Computed values

Within revPBE+D3, t-Na3SbS4 (remark: the highest polar mode's) is found to have a TO phonon at Γ of 385 cm⁻¹. K2NaTlO3 [P21/c] was studied in r²SCAN, where its shear modulus equals 18.1 GPa, its Young's modulus equals 46.9 GPa, its Poisson ratio equals 0.30, its density equals 4.49 g/cm³, its hydrostatic bulk modulus equals 38.6 GPa and its universal anisotropy index equals 0.50. Within r²SCAN, Sc2CH2 [P-3m1, no. 164] is found to have an energy of formation of -0.74 eV per atom. Within r²SCAN, the 121Sb Mössbauer resonance in BaPd4SbAs2 [P4/mmm, no. 123] is found to have an isomer shift against InSb (Sb) of 1.36 mm/s, a quadrupole coupling (Sb) of -2.23 mm/s, a field gradient Vzz (Sb) of 5.09 ×10²¹ V/m² and a field gradient's asymmetry (Sb) of 0.00. Fe5Ga [Cmmm, no. 65] (+1.6% (001) biaxial strain) was studied in r²SCAN, where its longest distance from Ga to its first shell of neighbours equals 2.989 Å and its strain normal to the (001) plane equals -2.510 %. AuNbF10 [P-1, no. 2] was studied in r2SCAN+rVV10, where its volume equals 14.3 Å³ per atom. Within r2SCAN+SOC, Li2SrSbH [Cmcm] is found to have a valence spin splitting of 0.00 meV, a valence spin splitting coefficient α of 0.00 eV Å, a conduction spin splitting of 0.00 meV and a conduction spin splitting coefficient α of 0.00 eV Å. UPd5Al2 [I4/mmm, no. 139] was studied in r²SCAN, where its density equals 10.62 g/cm³, its energy above competing phases equals 2 meV/atom, its cohesive energy equals 4.94 eV/atom and its states at Fermi level equals 0.62 per eV per atom.